Computed values

Task: estimate the N12 result for V4Mo3 in I4/mmm.
Answer: unit cell volume 195.7 Å³ and number of formula units Z 2

Task: estimate the rev-vdW-DF2 result for Cs2HgPdBr6 in I4/mmm.
Answer: unit cell volume 672.2 Å³ and number of formula units Z 2